Calculated properties

- K2CaCdSb2 [P-4m2, #115]: HSE06 cell volume V (Z = 1) 210.2 Å³
- BeSnSb2 [I-42d, #122]: PBEsol cell volume V (Z = 4) 442.5 Å³, volume per atom 27.66 Å³
- SbNi6AsO12 [F-43m, #216]: PBE+U cell volume V 864.0 Å³, number of formula units Z 4
- C13H9BrN2O2Te [P21/c, #14]: HSE06+D3 cell volume V 1283 Å³, number of atoms in the cell 112